Simulation summary

* AsCuF5 (space group C2/c, monoclinic): r2SCAN+rVV10 and HSE06 optical permittivity ε_opt 2.50, ionic contribution to the dielectric constant 6.05, index of refraction (n) 1.58, optical anisotropy Δn 0.178, normal-incidence reflectance below the band gap 0.051, electronic contribution to the polarizability 7.25 Å³ per formula unit
* BiGeSbO6 (space group P312): HSE06 optical permittivity ε_opt 4.42, index of refraction (n) 2.10, optical anisotropy Δn 0.004, normal-incidence reflectance below the band gap 0.126, electronic contribution to the polarizability 14.6 Å³ per formula unit
* BaZnSn2F8 (space group P-1): HSE06 optical permittivity ε_opt 2.93, index of refraction (n) 1.71, optical anisotropy Δn 0.103, normal-incidence reflectance below the band gap 0.069, electronic contribution to the polarizability 17.2 Å³ per formula unit
* chalcopyrite AlAs2Ga: HSE06 optical permittivity ε_opt 9.37, index of refraction (n) 3.06, optical anisotropy Δn 0.000, normal-incidence reflectance below the band gap 0.258, electronic contribution to the polarizability 16.0 Å³ per formula unit
* antifluorite Mg2Sn (space group Fm-3m): HSE06 optical permittivity ε_opt 15.7, index of refraction (n) 3.96, optical anisotropy Δn 0.000, normal-incidence reflectance below the band gap 0.356, electronic contribution to the polarizability 15.3 Å³ per formula unit [measured: electronic permittivity = 15.5, refractive index = 4.2 (at 550 nm, approximate value)]
* Ag3N5O6 (space group Cmc21, orthorhombic): r²SCAN optical permittivity ε_opt 3.70, ionic contribution to the dielectric constant 4.42, index of refraction (n) 1.92, optical anisotropy Δn 0.511, normal-incidence reflectance below the band gap 0.100, electronic contribution to the polarizability 20.3 Å³ per formula unit
* SnNb3(PO4)6 (space group R3): HSE06 optical permittivity ε_opt 3.21, index of refraction (n) 1.79, optical anisotropy Δn 0.038, normal-incidence reflectance below the band gap 0.080, electronic contribution to the polarizability 49.2 Å³ per formula unit
* Sr(NH2)2 (strontium amide) (space group I41/amd, tetragonal): r²SCAN (remark: has imaginary modes) optical permittivity ε_opt 2.67, ionic contribution to the dielectric constant 4.75, index of refraction (n) 1.63, optical anisotropy Δn 0.014, normal-incidence reflectance below the band gap 0.058, electronic contribution to the polarizability 7.03 Å³ per formula unit
* Ga2GeO4F2 (space group Pnma): r²SCAN optical permittivity ε_opt 3.14, ionic contribution to the dielectric constant 5.09, index of refraction (n) 1.77, optical anisotropy Δn 0.023, normal-incidence reflectance below the band gap 0.077, electronic contribution to the polarizability 9.76 Å³ per formula unit
* Ga4GeS7 (space group Pc, monoclinic): HSE06 optical permittivity ε_opt 5.26, index of refraction (n) 2.29, optical anisotropy Δn 0.144, normal-incidence reflectance below the band gap 0.154, electronic contribution to the polarizability 38.9 Å³ per formula unit
* CoO9Sr3Ta2 (space group P-3m1, trigonal): r2SCAN+U and HSE06 (remark: has imaginary modes) optical permittivity ε_opt 4.13, index of refraction (n) 2.03, optical anisotropy Δn 0.013, normal-incidence reflectance below the band gap 0.116, electronic contribution to the polarizability 23.6 Å³ per formula unit, ω_LO,max 875 cm-1
* Ba2GaO5Sc (space group Imma, orthorhombic): r²SCAN optical permittivity ε_opt 3.96, ionic contribution to the dielectric constant 15.0, index of refraction (n) 1.99, optical anisotropy Δn 0.029, normal-incidence reflectance below the band gap 0.110, electronic contribution to the polarizability 16.3 Å³ per formula unit
* CuO7Si2Sr2 (space group P-421m, tetragonal): HSE06 optical permittivity ε_opt 2.85, index of refraction (n) 1.69, optical anisotropy Δn 0.049, normal-incidence reflectance below the band gap 0.065, electronic contribution to the polarizability 15.2 Å³ per formula unit
* pyrochlore gadolinium stannate: PBEsol optical permittivity ε_opt 4.66, ionic contribution to the dielectric constant 14.7, index of refraction (n) 2.16, optical anisotropy Δn 0.000, normal-incidence reflectance below the band gap 0.134, electronic contribution to the polarizability 18.7 Å³ per formula unit
* Ag2S2SeSn (space group Cmc21, orthorhombic): r2SCAN and r2SCAN+rVV10 optical permittivity ε_opt 8.67, ionic contribution to the dielectric constant 2.96, index of refraction (n) 2.94, optical anisotropy Δn 0.286, normal-incidence reflectance below the band gap 0.243, electronic contribution to the polarizability 25.9 Å³ per formula unit
* CdSe4Zn3 (space group P-43m, cubic): r²SCAN optical permittivity ε_opt 6.46, ionic contribution to the dielectric constant 3.28, index of refraction (n) 2.54, optical anisotropy Δn 0.000, normal-incidence reflectance below the band gap 0.189, electronic contribution to the polarizability 29.8 Å³ per formula unit